We ran r2SCAN+rVV10 on L12 VRh<sub>3</sub>(100) on tetragonal SrTiN<sub>2</sub>(001) and found that its minimum distance across the interface d<sub>min</sub> is 1.95 Å and its interface dipole barrier is 3.74 eV.

When cubic ZrRu(110) on cubic SrTiO<sub>3</sub>(110) is calculated with r2SCAN+rVV10, the minimum distance across the interface d<sub>min</sub> is 2.08 Å and the interface dipole barrier is 0.412 eV.

When hexagonal AuSn(10-11) on tetragonal CuAlSe<sub>2</sub>(110) is calculated with r2SCAN+rVV10, the minimum distance across the interface d<sub>min</sub> is 2.46 Å and the interface dipole barrier is -0.32 eV.

When orthorhombic Y<sub>3</sub>Ge<sub>4</sub>(001) on rock-salt MgO(100) is calculated with r2SCAN+rVV10, the minimum distance across the interface d<sub>min</sub> is 2.41 Å and the interface dipole barrier is 1.17 eV.

When I-42d MgGeP2(001) on F-43m InP(100) is calculated with r2SCAN+rVV10, the minimum distance across the interface d<sub>min</sub> is 2.34 Å.

We ran r2SCAN+rVV10 on Pm-3m Ti3AlN(110) on F-43m ZnSe(110) and found that its minimum distance across the interface d<sub>min</sub> is 2.44 Å and its interface dipole barrier is -1.14 eV.

When tetragonal Mn<sub>2</sub>Au(001) on rock-salt MgO(100) is calculated with r2SCAN+rVV10, the minimum distance across the interface d<sub>min</sub> is 2.84 Å and the interface dipole barrier is 1.34 eV.

When L21 Co<sub>2</sub>MnAl(100) on cubic SrS(100) is calculated with r2SCAN+rVV10, the minimum distance across the interface d<sub>min</sub> is 2.60 Å and the interface dipole barrier is 1.80 eV.

When hexagonal Zr(10-10) on α-CdP<sub>2</sub>(010), fit 2 is calculated with r2SCAN+rVV10, the minimum distance across the interface d<sub>min</sub> is 2.61 Å and the interface dipole barrier is 0.651 eV.

We ran r2SCAN+rVV10 on tetragonal Pb<sub>2</sub>ZrTiO<sub>6</sub>(100) [perovskite (110)] on cubic BaSnO<sub>3</sub>(110), fit 2 and found that its minimum distance across the interface d<sub>min</sub> is 2.04 Å.

We ran r2SCAN+rVV10 on antiperovskite Ti<sub>3</sub>InN(110) on tetragonal ZnGeAs<sub>2</sub>(101) and found that its minimum distance across the interface d<sub>min</sub> is 2.58 Å and its interface dipole barrier is -1.20 eV.

When P63/mmc C(0001) on Pnma LaBO3(100) is calculated with r2SCAN+rVV10, the minimum distance across the interface d<sub>min</sub> is 2.91 Å and the interface dipole barrier is -0.471 eV.

When P-6m2 TaN(11-20) on P63mc ZnO(11-20) is calculated with r2SCAN+rVV10, the minimum distance across the interface d<sub>min</sub> is 2.01 Å and the interface dipole barrier is 0.327 eV.

We ran r2SCAN+rVV10 on tetragonal Hf<sub>3</sub>Te<sub>2</sub>(001) on rhombohedral Al<sub>2</sub>O<sub>3</sub>(11-23) and found that its minimum distance across the interface d<sub>min</sub> is 2.76 Å and its interface dipole barrier is -0.960 eV.

We ran r2SCAN+rVV10 on fcc Cu(111) on hexagonal ZnS(0001)A [4H polytype] and found that its minimum distance across the interface d<sub>min</sub> is 2.16 Å and its interface dipole barrier is -0.401 eV.

We ran r2SCAN+rVV10 on I4mm Pb2ZrTiO6(100) [perovskite (110)] on Cmcm InBr(110) and found that its minimum distance across the interface d<sub>min</sub> is 2.18 Å.

We ran r2SCAN+rVV10 on Pnma PbCl2(001) on I-42d SiO2(110) and found that its minimum distance across the interface d<sub>min</sub> is 2.05 Å.

When tetragonal YSi<sub>2</sub>(103) on trigonal HfS<sub>2</sub>(0001) is calculated with r2SCAN+rVV10, the minimum distance across the interface d<sub>min</sub> is 2.67 Å and the interface dipole barrier is -0.898 eV.

We ran r2SCAN+rVV10 on hcp Er(0001) on chalcopyrite CuInTe<sub>2</sub>(103) and found that its minimum distance across the interface d<sub>min</sub> is 2.65 Å and its interface dipole barrier is -1.22 eV.

When Cc Cu2SiS3(010) on I-42d SiO2(100) is calculated with r2SCAN+rVV10, the minimum distance across the interface d<sub>min</sub> is 1.62 Å.

We ran r2SCAN+rVV10 on P-4m2 Si3Ge(110) [diamond structure (100)] on I-42d ZnGeAs2(100), fit 2 and found that its closest atomic contact across the interface is 2.33 Å.

We ran r2SCAN+rVV10 on cubic Cu<sub>3</sub>VS<sub>4</sub>(110) on orthorhombic TcP<sub>3</sub>(100) and found that its minimum distance across the interface d<sub>min</sub> is 2.13 Å.

When P4/mmm NbIr(110) on P21/m HfSe3(001) is calculated with r2SCAN+rVV10, the minimum distance across the interface d<sub>min</sub> is 2.42 Å and the interface dipole barrier is -0.28 eV.

When Pm-3m TaIr3(100) on P42/mnm MgH2(110) is calculated with r2SCAN+rVV10, the minimum distance across the interface d<sub>min</sub> is 1.64 Å and the interface dipole barrier is 0.788 eV.

When cubic GaP(110) on cubic C(110), fit 3 is calculated with r2SCAN+rVV10, the minimum distance across the interface d<sub>min</sub> is 1.84 Å.

We ran r2SCAN+rVV10 on Fm-3m Al(111) on R-3m Bi2Te2Se(0001) and found that its minimum distance across the interface d<sub>min</sub> is 2.90 Å and its interface dipole barrier is -0.208 eV.

When Fm-3m Co2FeAl(110) on P-4m2 Ga2AsP(100) [zincblende (110)] is calculated with r2SCAN+rVV10, the minimum distance across the interface d<sub>min</sub> is 2.17 Å and the interface dipole barrier is 0.539 eV.

When bcc Cr(100) on cubic GeTe(100) is calculated with r2SCAN+rVV10, the minimum distance across the interface d<sub>min</sub> is 2.65 Å and the interface dipole barrier is -0.43 eV.

When trigonal Ag<sub>2</sub>F(01-11) on tetragonal MgF<sub>2</sub>(110) is calculated with r2SCAN+rVV10, the minimum distance across the interface d<sub>min</sub> is 1.98 Å and the interface dipole barrier is -1.45 eV.

We ran r2SCAN+rVV10 on rutile RuO<sub>2</sub>(101) on hexagonal CaIn<sub>2</sub>P<sub>2</sub>(0001) and found that its minimum distance across the interface d<sub>min</sub> is 2.09 Å and its interface dipole barrier is 0.83 eV.

We ran r2SCAN+rVV10 on cubic YP(100) on cubic Si(100) and found that its minimum distance across the interface d<sub>min</sub> is 2.29 Å and its interface dipole barrier is -0.576 eV.

When Pm-3m ScPd3(100) on Ima2 Ba2In2O5(100) is calculated with r2SCAN+rVV10, the minimum distance across the interface d<sub>min</sub> is 1.87 Å and the interface dipole barrier is 0.39 eV.